Calculated properties

r2SCAN predicts that Ca2Cu4AlSi3 in P-4m2, tetragonal has a width of hyperbolic range of 0.00 eV and a mean interband ε2 from 800 to 2500 nm of 22.